Computed values

Task: estimate the r2SCAN+rVV10 result for SnSbSe4 (C2/m).
Answer: energy above hull 31 meV/atom, cohesive energy 3.16 eV/atom, states at Fermi level 0.32 per eV per atom, unenhanced Sommerfeld coefficient 4.56 mJ/(mol K²), density 5.84 g/cm³ and formation energy with spin-orbit coupling -0.306 eV/atom